Simulation summary

Formula	Symmetry	Theory	N_3d(EF) of Ti in states/(eV·Ti atom)	N_3d(EF) of V in states/(eV·V atom)	N_5d(EF) of Au in states/(eV·Au atom)
Au2V5Ti	P-4m2	r²SCAN	0.55	1.15	0.15